Crystal; Space group; System; Functional; Surface semilocal electron affinity [eV]; Surface semilocal ionisation energy [eV]; measured
24R-silicon carbide; No. 160; (11-20) slab; r²SCAN+rVV10; 4.12; 6.18; "SiC (4H, P63mc): surface electron affinity 3.55 eV; SiC (phase not stated): surface ionisation energy 6.5 eV (approximate value)"